Simulation summary

We ran r2SCAN on RuGdSr₂O₆ (I4/m) and found that its average partial charge on strontium by Bader partitioning is 1.63 e, its average partial charge on gadolinium by Bader partitioning is 2.09 e, its average partial charge on ruthenium by Bader partitioning is 2.16 e and its average partial charge on oxygen by Bader partitioning is -1.25 e.
We ran r²SCAN+U on Mn₂CaO₄ (P2₁/m) and found that its average partial charge on calcium by Bader partitioning is 1.61 e, its average partial charge on manganese by Bader partitioning is 1.77 e and its average partial charge on oxygen by Bader partitioning is -1.29 e.
We ran r2SCAN on BaMg4AgZn2 (R-3m) and found that its average partial charge on barium by Bader partitioning is 1.08 e, its average partial charge on magnesium by Bader partitioning is 1.21 e, its average partial charge on silver by Bader partitioning is -2.29 e and its average partial charge on zinc by Bader partitioning is -1.81 e.
We ran r²SCAN+rVV10 on C₈H₁₀N₄O₄S (P1̄) and found that its average partial charge on carbon by Bader partitioning is 0.33 e, its average partial charge on hydrogen by Bader partitioning is 0.37 e, its average partial charge on oxygen by Bader partitioning is -0.87 e, its average partial charge on nitrogen by Bader partitioning is -0.68 e and its average partial charge on sulfur by Bader partitioning is -0.17 e.
We ran r²SCAN+rVV10 on Ba3SbBO3 (P63/mmc) and found that its average partial charge on barium by Bader partitioning is 1.45 e, its average partial charge on antimony by Bader partitioning is -1.93 e, its average partial charge on boron by Bader partitioning is 2.39 e and its average partial charge on oxygen by Bader partitioning is -1.61 e.
When IrCa₂Ge₃ (Fmmm) is calculated with r2SCAN, the average partial charge on calcium by Bader partitioning is 1.44 e, the average partial charge on iridium by Bader partitioning is -1.41 e and the average partial charge on germanium by Bader partitioning is -0.49 e.
We ran r²SCAN+rVV10 on ordered Ba₀.₅Ca₁.₅Ni (C2/m) and found that its average partial charge on barium by Bader partitioning is 0.76 e, its average partial charge on calcium by Bader partitioning is 0.82 e and its average partial charge on nickel by Bader partitioning is -1.61 e.
We ran r2SCAN on ordered LaCu₂In₀.₅Ga₁.₅ (P4̄m2) and found that its average partial charge on lanthanum by Bader partitioning is 1.54 e, its average partial charge on copper by Bader partitioning is -0.53 e, its average partial charge on indium by Bader partitioning is -0.06 e and its average partial charge on gallium by Bader partitioning is -0.30 e.
We ran r2SCAN on NaMg₃H₂P₃O₁₂ (C2/c) and found that its average partial charge on sodium by Bader partitioning is 0.90 e, its average partial charge on magnesium by Bader partitioning is 1.78 e, its average partial charge on hydrogen by Bader partitioning is 0.67 e, its average partial charge on phosphorus by Bader partitioning is 3.89 e and its average partial charge on oxygen by Bader partitioning is -1.60 e.
We ran r2SCAN on TaLi₆KO₆ (R3̄m) and found that its average partial charge on potassium by Bader partitioning is 0.80 e, its average partial charge on lithium by Bader partitioning is 0.88 e, its average partial charge on tantalum by Bader partitioning is 3.00 e and its average partial charge on oxygen by Bader partitioning is -1.51 e.
We ran r²SCAN+rVV10 on Sr₈P₅ (C2/m) and found that its average partial charge on strontium by Bader partitioning is 1.35 e and its average partial charge on phosphorus by Bader partitioning is -2.15 e.
When BiZr₄SbAs₂ (P6̄m2) is calculated with r2SCAN, the average partial charge on zirconium by Bader partitioning is 1.53 e, the average partial charge on bismuth by Bader partitioning is -1.21 e, the average partial charge on antimony by Bader partitioning is -1.32 e and the average partial charge on arsenic by Bader partitioning is -1.80 e.
When C₁₆H₂₂O₂ (P1̄) is calculated with r²SCAN+rVV10, the average partial charge on carbon by Bader partitioning is 0.05 e, the average partial charge on hydrogen by Bader partitioning is 0.07 e and the average partial charge on oxygen by Bader partitioning is -1.20 e.
We ran r²SCAN+rVV10 on CaMnC (P4/nmm) and found that its average partial charge on calcium by Bader partitioning is 1.14 e, its average partial charge on manganese by Bader partitioning is 0.75 e and its average partial charge on carbon by Bader partitioning is -1.69 e.
When UBaKBr₆ (P3̄1c) is calculated with r²SCAN+U, the average partial charge on potassium by Bader partitioning is 0.87 e, the average partial charge on barium by Bader partitioning is 1.58 e, the average partial charge on uranium by Bader partitioning is 2.03 e and the average partial charge on bromine by Bader partitioning is -0.75 e.
When Al₄Nb₂Hf (I4/mmm) is calculated with r2SCAN, the average partial charge on hafnium by Bader partitioning is 1.31 e, the average partial charge on niobium by Bader partitioning is 0.07 e and the average partial charge on aluminum by Bader partitioning is -0.36 e.
We ran r2SCAN on Ca6CrN5 (P63/mcm) and found that its average partial charge on calcium by Bader partitioning is 1.42 e, its average partial charge on chromium by Bader partitioning is 0.88 e and its average partial charge on nitrogen by Bader partitioning is -1.88 e.
When ZnRuNiSc (Pmmm) is calculated with r2SCAN, the average partial charge on scandium by Bader partitioning is 1.49 e, the average partial charge on nickel by Bader partitioning is -0.57 e, the average partial charge on ruthenium by Bader partitioning is -0.94 e and the average partial charge on zinc by Bader partitioning is 0.03 e.
We ran r²SCAN+U on Co3OF5 (Cm) and found that its average partial charge on cobalt by Bader partitioning is 1.63 e, its average partial charge on oxygen by Bader partitioning is -1.04 e and its average partial charge on fluorine by Bader partitioning is -0.77 e.
We ran r²SCAN+rVV10 on Sc₂Cs₃As₃ (P2₁/m) and found that its average partial charge on cesium by Bader partitioning is 0.72 e, its average partial charge on scandium by Bader partitioning is 1.62 e and its average partial charge on arsenic by Bader partitioning is -1.80 e.
We ran r2SCAN on Ga₄Co₉La (I4/mcm) and found that its average partial charge on lanthanum by Bader partitioning is 1.58 e, its average partial charge on cobalt by Bader partitioning is -0.18 e and its average partial charge on gallium by Bader partitioning is 0.02 e.
We ran r2SCAN on Pd₃ZnRb₂F₁₂ (C2/m) and found that its average partial charge on rubidium by Bader partitioning is 0.94 e, its average partial charge on zinc by Bader partitioning is 1.55 e, its average partial charge on palladium by Bader partitioning is 1.52 e and its average partial charge on fluorine by Bader partitioning is -0.67 e.
When La₆AsP₅ (C2/m) is calculated with r²SCAN+rVV10, the average partial charge on lanthanum by Bader partitioning is 1.71 e, the average partial charge on arsenic by Bader partitioning is -1.65 e and the average partial charge on phosphorus by Bader partitioning is -1.72 e.
When Gd3Pt5 (P-62m) is calculated with r2SCAN, the average partial charge on gadolinium by Bader partitioning is 1.70 e and the average partial charge on platinum by Bader partitioning is -1.02 e.